ScSbGa2O6 (R3)
functional: GGA-PBEsol
remark: doubtful
reciprocal of the direction-averaged inverse hole effective mass: 5.232 m0

Sn4S5O (Cm)
functional: rVV10
reciprocal of the direction-averaged inverse hole effective mass: 1.189 m0
largest normal-mode wavenumber at the simulation cell's Brillouin-zone center: 474.7 cm-1